Simulation summary

Within HSE06 + SOC, hole transport in H3 La1 (No. 225) is found to have a Seebeck coefficient (1e+18 cm⁻³ doping, 300 K) of 301 uV/K, a Seebeck coefficient (1e+19 cm⁻³ doping, 300 K) of 149 uV/K and a Seebeck coefficient (1e+20 cm⁻³ doping, 300 K) of 38 uV/K.

Within r²SCAN + SOC, electron carriers in Ba3 La1 S6 Sc1 (No. 167) is found to have a Seebeck coefficient (1e+18 cm⁻³ doping, 300 K) of -677 uV/K, a Seebeck coefficient (1e+19 cm⁻³ doping, 300 K) of -478 uV/K, a Seebeck coefficient (1e+20 cm⁻³ doping, 300 K) of -279 uV/K and a Seebeck coefficient (1e+21 cm⁻³ doping, 300 K) of -78 uV/K.

Within HSE06 + SOC, electron carriers in Ca3 O12 Sr1 Ti4 (No. 6) is found to have a Seebeck coefficient (1e+18 cm⁻³ doping, 300 K) of -593 uV/K, a Seebeck coefficient (1e+19 cm⁻³ doping, 300 K) of -396 uV/K, a Seebeck coefficient (1e+20 cm⁻³ doping, 300 K) of -212 uV/K and a Seebeck coefficient (1e+21 cm⁻³ doping, 300 K) of -82 uV/K.

Within HSE06 + SOC, hole transport in In1 Sb1 Se3 (No. 36) is found to have a Seebeck coefficient (1e+18 cm⁻³ doping, 300 K) of 418 uV/K, a Seebeck coefficient (1e+19 cm⁻³ doping, 300 K) of 233 uV/K, a Seebeck coefficient (1e+20 cm⁻³ doping, 300 K) of 112 uV/K and a Seebeck coefficient (1e+21 cm⁻³ doping, 300 K) of 44 uV/K.